DFT results

Compound; Symmetry; Theory; Result
monoclinic ordered Al0.5Sc0.5N; C2/m; r2SCAN; "lowest optical phonon frequency at Γ (imaginary shown as negative) 180.4 cm⁻¹; one-third of the trace of the high-frequency dielectric tensor 7.164; n_avg (long-wavelength limit, mean over directions) 2.677"
monoclinic ordered In0.375Ga0.625P0.875Sb0.125; Pm; PET-OMat-S (machine-learned potential); lowest optical phonon frequency at Γ (imaginary shown as negative) 28.82 cm⁻¹